Simulation summary

Task: estimate the PET-OMat-S (machine-learned potential) result for CdMg2BN3 (space group P63/mmc).
Answer: cell volume (Z = 2) 196.0 Å³

Q: What does r2SCAN give for TaBiCa2O6 (space group Fm-3m)?
A: The unit-cell volume (40 atoms) is 604.5 Å³.

Task: estimate the PBE0 result for SnZrNi2 (space group Fm-3m).
Answer: unit cell volume 244.5 Å³, number of atoms in the cell 16 and volume per atom 15.28 Å³

Task: estimate the PET-OMat-S (machine-learned potential) result for Pt2Sc2Mg (space group Immm).
Answer: unit cell volume 191.1 Å³ and number of atoms in the cell 10

Q: What does PET-OMAD-S (machine-learned potential) give for Pb2NaCsBr6 (space group P4/mmm)?
A: The cell volume V (10 atoms) is 400.7 Å³.

Q: What does PBEsol give for Pb2Si3 (space group C2/m)?
A: The unit-cell volume (20 atoms) is 534.4 Å³.

Q: What does r2SCAN give for Fe3Mn (space group Pmma)?
A: The unit cell volume (8 atoms) is 90.96 Å³.

Q: What does HSE06 give for Pa2NdO6 (space group Immm)?
A: The unit-cell volume (Z = 2) is 244.8 Å³.